* Ta$_{2}$N(10$\bar{1}$0) on top of Ga$_{7}$Te$_{10}$(01$\bar{1}$2): r2SCAN+rVV10 shortest distance across the interface 2.16 Å, dipole-induced potential shift at the interface -0.72 eV